First-principles data

r2SCAN predicts that BiCuW2O8 (space group P-1) has a quadrupole coupling size (Cu) of 43.2 MHz, a highest NQR line (Cu) of 22.4 MHz, a field gradient Vzz (W) of 20.9 ×10²¹ V/m² and a field gradient's asymmetry (W) of 0.77.